1. YScMgAg (F-43m, No. 216): r2SCAN yttrium 4d occupation number per atom 2.5, centre of gravity of the occupied Y 4d states with respect to the Fermi energy -1.49 eV, scandium 3d occupation number per atom 1.8, centre of gravity of the occupied Sc 3d states with respect to the Fermi energy -1.21 eV, silver 4d occupation number per atom 9.7, centre of gravity of the occupied Ag 4d states with respect to the Fermi energy -4.97 eV
2. Mg2Y2Rh4SnSi3 (P-1, No. 2), ordered P-1 structure with 42% unlike-atom pairs: rev-vdW-DF2 density of states N(E) averaged over approximately EF ± 0.4 eV 0.465 states/eV per atom
3. AcAlPuO6 (P312, No. 149): r2SCAN ΔEf -3.12 eV/atom
4. TaTi2S2Se4 (Cm, No. 8), biaxial ε∥ = -1.5%, (001) plane: r2SCAN+D3(BJ) length of lattice vector a 5.933 Å, lattice parameter b 10.27 Å, cell length c 6.089 Å, calculated density 5.877 g cm⁻³, mean nearest-neighbor separation 2.472 Å, minimum first-shell coordination distance d_min of Ta 2.423 Å
5. BaSr2ZrAl2O9 (P-3m1), -1% biaxial strain in the (0001) plane: HSE12+SOC mean atomic volume 12.0 Å³/atom
6. C10H9ClN4S (P-1, No. 2): r2SCAN+rVV10 average QTAIM charge of C 0.25 e, average QTAIM charge of H 0.12 e, average QTAIM charge of N -0.83 e, average QTAIM charge of S -0.03 e, average QTAIM charge of Cl -0.23 e
7. Ga3AsTe2Se (Cm): r2SCAN and r2SCAN+rVV10 (remark: signs depend on the cell's orientation) r42^el 4.01 pm/V, r23^el 3.82 pm/V, r31^el 3.47 pm/V, r53^el 3.40 pm/V, r21^el 1.90 pm/V, r62^el 2.04 pm/V
8. MnSbTe2I (C2/m): r2SCAN+rVV10 CBM effective mass 0.45 m_0
9. Ba4InN (Cmcm, No. 63): r2SCAN+rVV10 nitrogen 2p occupation number per atom 4.7, centre of gravity of the occupied N 2p states with respect to the Fermi energy -1.77 eV
10. Ca2AgSbO6 (P2_1/m, No. 11): r2SCAN ΔE_hull 51 meV per atom, E_coh 4.62 eV/atom, calculated density 5.27 g cm⁻³, DFT+SOC formation energy -1.955 eV/atom
11. Ga4SnO7 (Pmn21), holes: HSE06 + spin-orbit coupling Seebeck coefficient S at T = 900 K and doping concentration 1e+18 cm⁻³ 795 μV K⁻¹, Seebeck coefficient S at T = 900 K and doping concentration 1e+19 cm⁻³ 596 μV K⁻¹, Seebeck coefficient S at T = 900 K and doping concentration 1e+20 cm⁻³ 398 μV K⁻¹, Seebeck coefficient S at T = 900 K and doping concentration 1e+21 cm⁻³ 199 μV K⁻¹
12. rock-salt BaSe (Fm-3m, No. 225), point defect La_Ba, in the growth environment that most promotes this defect: r2SCAN+rVV10 with HSE06 band edges formation energy at the VBM for charge state +1 -2.40 eV, formation energy at the VBM for charge state 0 0.37 eV